monoclinic C$_{8}$H$_{6}$N$_{6}$NiZn (space group C2/c, no. 15) by r2SCAN+rVV10 => Ni quadrupolar coupling magnitude 30.5 MHz, Ni NQR frequency ν$_{NQR}$ (highest line) 15.2 MHz
non-crystalline 41.8Al$_{2}$O$_{3}$-41.1TiO$_{2}$-17HfO$_{2}$ (mol%) by r2SCAN+rVV10 (remark: a learned potential made the glass; this method failed its lab check; its conductivities tend to be low) => κ$_{AF}$ at 100 K 0.481 W/(m·K), κ$_{AF}$ at 150 K 0.745 W/(m·K), κ$_{AF}$ at 200 K 0.950 W/(m·K), κ$_{AF}$ at 250 K 1.10 W/(m·K), κ$_{AF}$ at 400 K 1.36 W/(m·K), κ$_{AF}$ at 500 K 1.44 W/(m·K)
orthorhombic YMnAlO$_{5}$ (space group Pbam, no. 55) by r2SCAN+U shifted to the HSE06 gap => refractive index along the a axis at 589 nm 2.11, refractive index for 589 nm light polarised parallel to the b-axis 2.24, index of refraction along c at a wavelength of 589 nm 2.19
monoclinic Hf$_{2}$ZnGe$_{2}$ (space group C2/m, no. 12) by r²SCAN => density of states at the Fermi energy including spin-orbit interaction 0.17 per eV per atom
rhombohedral AlSiS (space group R$\bar{3}$m, no. 166) by HSE06 with spin–orbit coupling => undoped Seebeck coefficient at 900 K in the density-of-states scattering model 387 μV K⁻¹
orthorhombic Si$_{2}$(CN$_{2}$)N$_{2}$ (space group Aea2, no. 41) by r²SCAN => V/N 13 Å^3/atom
trigonal ordered Cd$_{0.25}$Hg$_{0.5}$Zn$_{0.25}$Te (space group P3m1, no. 156) by r²SCAN => minimum optical phonon frequency ω$_{min}$ at the Γ point (imaginary modes negative) 17.27 cm⁻¹
cubic Ta$_{3}$Mo (space group Fm$\bar{3}$m, no. 225), Va$_\text{Ta}^{×}$ (next to 4 Mo and 4 Ta), 32-atom supercell by LDA => density of states within about 0.4 eV of the Fermi energy 1.016 states/eV per atom
tetragonal Nb$_{2}$NiRuSn$_{2}$ (space group I$\bar{4}$2d, no. 122) by HSE06 with spin–orbit coupling => number density of carriers of each sign without doping at room temperature 2.2e+14 cm⁻³, number density of carriers of each sign without doping at 600 K 2.4e+17 cm⁻³, number density of carriers of each sign without doping at 900 K 4.2e+18 cm⁻³
tetragonal YZr$_{4}$N$_{4}$ (space group I4/m, no. 87) by r²SCAN => EPC constant λ 0.56, proportion of the total e-ph coupling strength λ carried by the three lowest-lying branches 11 %, critical temperature for superconductivity 4.0 K, superconducting critical temperature T$_{c}$ (anisotropic calculation) 5.8 K, T$_{c}$^McMillan 4.6 K, T$_{c}$^AD 4.7 K
trigonal Li$_{14}$Cd$_{2}$O$_{9}$ (space group P$\bar{3}$, no. 147) by r²SCAN => avg. Bader charge (Li) 0.88 e, avg. Bader charge (Cd) 1.01 e, avg. Bader charge (O) -1.59 e
hexagonal Ni$_{3}$In$_{2}$Ga (space group P$\bar{6}$m2, no. 187) by r²SCAN => V/N 16 Å^3/atom